Simulation summary

SrAuO2 (C2/m), -1% uniaxial strain along [010] | MS-B86bl | conduction-band effective mass: 0.56 m_0
NH4C2HO4 (P21/c) | r2SCAN+rVV10 | conduction-band effective mass: 2.60 m_0
HfRb2SeS2 (Cmcm) | r2SCAN+rVV10 | conduction-band effective mass: 0.70 m_0
strontium tungsten oxide Sr3WO6 (C2/m) | r2SCAN meta-GGA | conduction-band effective mass: 0.99 m_0
C14H22N8O12 (P-1) | r2SCAN+rVV10 | conduction-band effective mass: 11.00 m_0
gallium aluminum phosphide GaAlP2 (P3m1) | GLLB-SC | conduction-band effective mass: 0.29 m_0
GaVO4 (I-4) | r2SCAN meta-GGA (remark: doubtful: two programs disagree under PBEsol) | conduction-band effective mass: 1.90 m_0
CsO2Cl (Cmcm), +3% biaxial strain in the (100) plane, other dimensions held | r2SCAN meta-GGA | conduction-band effective mass: 0.84 m_0
baghdadite (ZrCa3Si2O9) | r2SCAN meta-GGA | conduction-band effective mass: 17.00 m_0
barium magnesium fluoride Ba2MgF6 (P-3m1) | r2SCAN meta-GGA | conduction-band effective mass: 1.00 m_0
LiInGe2O6 (R3) | DFT (PBEsol) | conduction-band effective mass: 0.26 m_0
sodium aluminum telluride NaAlTe2 (I4/mcm) | r2SCAN+rVV10 | conduction-band effective mass: 0.32 m_0
gallium aluminum phosphide GaAl4P5 (I-4) | r2SCAN+D3(BJ) (remark: doubtful) | conduction-band effective mass: 0.33 m_0
ScCuS2 (R-3m) | HSE03 | conduction-band effective mass: 0.71 m_0
lithium magnesium plutonium sulfide Li2MgPuS4 (P2/m) | r2SCAN meta-GGA | conduction-band effective mass: 18.00 m_0
lanthanum yttrium lutetium oxide La3YLu2O9 (P3m1) | HSE06 hybrid DFT | conduction-band effective mass: 1.70 m_0